Calculated properties

We ran MACE-MPA-0 (machine-learned potential) on Nb2 O6 Pb1 Ta1 [Amm2, no. 38] and found that its unit-cell volume is 269.5 Å³ and its number of formula units Z is 2.